{"compound": "CrGeO4", "space_group": "I41md", "method": "r2SCAN+U", "ρ [g/cm3]": 5.56, "DOS(E_F) [per eV per atom]": 0.039}
{"compound": "Ga3P2Sb", "space_group": "I-4m2", "method": "r2SCAN+D3(BJ)", "volume per atom [Å^3/atom]": 22.7}